Calculated properties

Crystal; Space group; Functional; Result
SrInSnH; No. 156; r2SCAN meta-GGA; "unit cell volume (4 atoms) 99.25 Å³; volume per atom 24.81 Å³"
MgPdIn; No. 216; r2SCAN+rVV10; "unit cell volume 249.7 Å³; number of atoms in the cell 12"
white tin (tin); -; GFN1-xTB (tight binding); unit cell volume (4 atoms) 89.06 Å³
ordered Cd₀.₇₅Zn₀.₂₅Te; No. 25; MACE-MPA-0 (machine-learned potential); "unit cell volume 279.2 Å³; number of atoms in the cell 8; volume per atom 34.89 Å³"
Hf₂CTe; No. 194; r2SCAN meta-GGA; "unit cell volume 140.5 Å³; number of formula units Z 2"
RbKUO₄; No. 107; r2SCAN meta-GGA; unit cell volume (Z = 2) 257.7 Å³
1T-vanadium diselenide; No. 164; SCAN; "unit cell volume 63.72 Å³; number of formula units Z 1"
scheelite-type BaWO4; I41/a; PET-OMAD-S (machine-learned potential); unit cell volume (24 atoms) 396.9 Å³
TaZr₃Ti₂N₆; No. 164; DFT (PBEsol); unit cell volume (Z = 1) 128.8 Å³
CuH; F-43m; HSE06+D3; "unit cell volume 60.80 Å³; number of formula units Z 4"
PbGeSSe; No. 31; rev-vdW-DF2; "unit cell volume 199.7 Å³; number of atoms in the cell 8; volume per atom 24.96 Å³"
Mg₃SnSeTe₃; No. 160; r2SCAN meta-GGA; "unit cell volume (hexagonal axes) 637.4 Å³; number of atoms in the cell 24; volume per atom 26.56 Å³"
Li₅N; No. 47; r2SCAN meta-GGA; "unit cell volume 1136 Å³; number of atoms in the cell 78; volume per atom 14.57 Å³"
Pb₆C₅Ge; No. 157; PBE+D3(BJ); "unit cell volume (Z = 1) 243.7 Å³; volume per atom 20.31 Å³"
N2O; Pnma; optB86b-vdW; unit cell volume (12 atoms) 187.3 Å³
ordered Ga₀.₈Al₀.₂Sb; No. 119; PET-OMAD-S (machine-learned potential); "unit cell volume 572.8 Å³; number of atoms in the cell 20; volume per atom 28.64 Å³"
HfTa; No. 12; MACE-MPA-0 (machine-learned potential); "unit cell volume (Z = 6) 242.0 Å³; volume per atom 20.16 Å³"
In₃Sb₂As; No. 156; RPBE; unit cell volume (6 atoms) 214.8 Å³
Sr2MnCrO6; Fm-3m; r2SCAN+U; "unit cell volume 442.0 Å³; number of formula units Z 4; volume per atom 11.05 Å³"
K₂CdSiSe₄; No. 82; PET-OMat-S+D3(BJ) (machine-learned potential); unit cell volume (16 atoms) 465.9 Å³
Ga₄SnO₈; No. 12; r2SCAN meta-GGA; unit cell volume (Z = 2) 300.3 Å³
Sr₆Ca₂Co₃Fe₅O₂₄; No. 3; r2SCAN+U; "unit cell volume 450.4 Å³; number of formula units Z 1"
Mg₂PBr; No. 187; rev-vdW-DF2; unit cell volume (Z = 3) 335.2 Å³
Nb₄CN₃; No. 187; DFT (PBEsol); "unit cell volume 86.17 Å³; number of atoms in the cell 8; volume per atom 10.77 Å³"